Computed values

[r²SCAN+D4] trigonal Y2Ge2Te5 (#164): density = 5.68 g cm⁻³, energy relative to competing phases = 96 meV atom⁻¹
[PET-OMat-S (machine-learned potential)] Fe3Al2Si (P-3m1) (remark: without LO-TO splitting): highest optical phonon frequency at Γ = 392 1/cm
[AM05] cubic TlBiF6 (#225): theoretical Eg (direct) = 2.903 eV
[r²SCAN+rVV10] orthorhombic PdRb2Br2Cl2 (#25): magnitude of the Cl quadrupole coupling constant = 33.0 MHz, frequency of the uppermost Cl NQR line = 16.6 MHz
[r²SCAN+U] cubic TiMnSr2O6 (#225), temperature: 600 K: cubic-to-harmonic force ratio in percent at classical thermal displacements = 20, four-phonon percentage of the total scattering rate of heat-carrying phonons = 20, percentage of κ_lat carried by phonon coherences = 19
[r²SCAN+rVV10] monoclinic YPb2RbCl8 (#10): electric field gradient Vzz at Y = 2.18 ×10²¹ V/m², asymmetry parameter η of the Y EFG tensor = 0.59
[r²SCAN + spin-orbit coupling] tetragonal Zr2Ba3O7 (#139), p-type conduction: largest ratio of power factor to scattering time at 300 K = 25 ×10¹⁰ W/(m K² s), largest ratio of power factor to scattering time at 600 K = 34 ×10¹⁰ W/(m K² s), largest ratio of power factor to scattering time at 900 K = 38 ×10¹⁰ W/(m K² s)
[r²SCAN + spin-orbit coupling] dipotassium rhodizonate (KC3O3) (remark: The undoped crystal's own electrons and holes change the coefficient by 10 μV/K or more up to 10¹⁸ per cm³ at 900 K, and the second set's often at heavier doping and lower temperature too. Those values hang on the gap, and on giving electrons and holes the same relaxation time. r2SCAN usually makes a gap too narrow. HSE06 gives these bands a gap of 1.79 eV; The holes are so heavy that they may hop rather than move in bands, which the calculation assumes): intrinsic carrier conc. (T = 900 K) = 3.8e+17 cm⁻³